Calculated properties

r2SCAN run on MgAu6In (space group I4/mmm) finished: unscreened plasma frequency = 7.62 eV, root mean square (RMS) electron velocity on the Fermi surface = 11.2 ×10⁵ m/s, ρ_0λ product = 9.87 ×10⁻¹⁶ Ω m², smallest principal plasma frequency = 6.85 eV, largest principal plasma frequency = 7.97 eV, figure of merit ρλ along the optimal transport axis = 9.25 ×10⁻¹⁶ Ω m²
r2SCAN run on Ag5As (space group Amm2, orthorhombic) finished: unscreened plasma frequency = 5.72 eV, root mean square (RMS) electron velocity on the Fermi surface = 9.16 ×10⁵ m/s, ρ_0λ product = 14.4 ×10⁻¹⁶ Ω m², smallest principal plasma frequency = 5.24 eV, largest principal plasma frequency = 6.29 eV, figure of merit ρλ along the optimal transport axis = 11.4 ×10⁻¹⁶ Ω m²
r2SCAN run on Ta3Nb4Zn (space group P4/mmm, tetragonal) finished: unscreened plasma frequency = 5.59 eV, root mean square (RMS) electron velocity on the Fermi surface = 4.28 ×10⁵ m/s, ρ_0λ product = 7.28 ×10⁻¹⁶ Ω m², smallest principal plasma frequency = 3.80 eV, largest principal plasma frequency = 6.30 eV, figure of merit ρλ along the optimal transport axis = 5.77 ×10⁻¹⁶ Ω m²
r2SCAN run on Co3Pt (space group Pmmn) finished: unscreened plasma frequency = 5.42 eV, root mean square (RMS) electron velocity on the Fermi surface = 5.23 ×10⁵ m/s, ρ_0λ product = 11.2 ×10⁻¹⁶ Ω m², smallest principal plasma frequency = 5.32 eV, largest principal plasma frequency = 5.59 eV, figure of merit ρλ along the optimal transport axis = 9.29 ×10⁻¹⁶ Ω m²
r²SCAN+rVV10 run on La7SbBr12 (space group R-3, rhombohedral) finished: unscreened plasma frequency = 1.03 eV, root mean square (RMS) electron velocity on the Fermi surface = 1.93 ×10⁵ m/s, ρ_0λ product = 97.9 ×10⁻¹⁶ Ω m², smallest principal plasma frequency = 0.69 eV, largest principal plasma frequency = 1.49 eV, figure of merit ρλ along the optimal transport axis = 51.7 ×10⁻¹⁶ Ω m²
r2SCAN run on Ba3La3Cu6O14 (space group Fmm2, orthorhombic) finished: unscreened plasma frequency = 1.70 eV, root mean square (RMS) electron velocity on the Fermi surface = 5.05 ×10⁵ m/s, ρ_0λ product = 86.6 ×10⁻¹⁶ Ω m², smallest principal plasma frequency = 0.14 eV, largest principal plasma frequency = 2.92 eV, figure of merit ρλ along the optimal transport axis = 29.2 ×10⁻¹⁶ Ω m²
r2SCAN run on V6MnFe5 (space group Immm, orthorhombic) finished: unscreened plasma frequency = 4.29 eV, root mean square (RMS) electron velocity on the Fermi surface = 3.74 ×10⁵ m/s, ρ_0λ product = 10.6 ×10⁻¹⁶ Ω m², smallest principal plasma frequency = 4.19 eV, largest principal plasma frequency = 4.43 eV, figure of merit ρλ along the optimal transport axis = 10.0 ×10⁻¹⁶ Ω m²